Computed values

Crystal; Symmetry; Case; Theory; Remark; Result
rock-salt PbS; -; +1.5% [110] uniaxial strain; rVV10; -; "strain energy 1.155 meV atom⁻¹; uniaxial stress σ (positive in tension) 0.904 GPa"
TiO2; Pna21; +1% uniaxial strain along [010]; PBEsol; -; "strain energy 0.263 meV atom⁻¹; uniaxial stress σ (positive in tension) 0.358 GPa"
CoNiAgIr; Pmm2; -0.5% [010] uniaxial strain; SevenNet-l3i5 (machine-learned potential); -; "strain energy 0.237 meV atom⁻¹; uniaxial stress σ (positive in tension) -1.117 GPa"
Ga4As3Bi; P-43m; +3% [001]/[110] shear strain; r2SCAN; doubtful: the k-mesh, or the interpolation on it, may be too coarse; "strain energy 2.956 meV atom⁻¹; shearing stress (τ) 1.363 GPa"
LaYbH2O4; Pm; biaxially strained by -2.4% in the (100) plane; r²SCAN+rVV10; 4f levels left out; "strain energy 8.616 meV atom⁻¹; mean in-plane stress σ∥ (positive = tensile) -4.842 GPa"
MgHgSe2; P-4m2; (001)-plane biaxial strain: +3.6%, cell clamped out of plane; WC; -; "strain energy 21.24 meV atom⁻¹; mean in-plane stress σ∥ (positive = tensile) 3.283 GPa"
2H-WSe2; -; -3% strain along [0001], no Poisson relaxation; r²SCAN+rVV10; -; "strain energy 3.618 meV atom⁻¹; uniaxial stress σ (positive in tension) -1.932 GPa"
BaSeP2O8; C2/m; -1.5% biaxial strain in the (001) plane; MACE-MPA-0 (machine-learned potential); -; "strain energy 2.871 meV atom⁻¹; mean in-plane stress σ∥ (positive = tensile) -2.107 GPa"
CdHgSSe; P3m1; biaxially strained by -1.6% in the (0001) plane; PBEsol+D3(BJ); -; "strain energy 3.269 meV atom⁻¹; mean in-plane stress σ∥ (positive = tensile) -1.236 GPa"
ScAlCl6; -; 2D sheet, biaxial in-plane strain ε = +3%; PBEsol; -; "strain energy 8.621 meV atom⁻¹; average in-plane stress σ2D (+ tensile, − compressive) 1.098 N/m"
Y2ScInN4; Cmmm; (001)-plane biaxial strain: +2.4%, cell clamped out of plane; PBEsol; -; "strain energy 19.34 meV atom⁻¹; mean in-plane stress σ∥ (positive = tensile) 9.291 GPa"
In2AlN3; P-3m1; biaxially strained by +1.6% in the (0001) plane; PET-MAD-S 1.6 (machine-learned potential); -; "strain energy 8.407 meV atom⁻¹; mean in-plane stress σ∥ (positive = tensile) 7.334 GPa"
CaMgSe2; P4/mmm; biaxially strained by -0.5% in the (100) plane; optB88-vdW; -; "strain energy 0.435 meV atom⁻¹; mean in-plane stress σ∥ (positive = tensile) -0.592 GPa"
Al7As2Sb5; R3m; +2% strain along [11-20], no Poisson relaxation; PBEsol; -; "strain energy 3.411 meV atom⁻¹; uniaxial stress σ (positive in tension) 1.969 GPa"
I8BrCl3; P1; (100)-plane biaxial strain: -2.25%, cell clamped out of plane; rVV10; -; "strain energy 3.718 meV atom⁻¹; mean in-plane stress σ∥ (positive = tensile) -0.736 GPa"
CsI2; C2/m; +2% biaxial strain in the (100) plane, other dimensions held; PET-OMAD-S (machine-learned potential); -; "strain energy 2.307 meV atom⁻¹; mean in-plane stress σ∥ (positive = tensile) 0.329 GPa"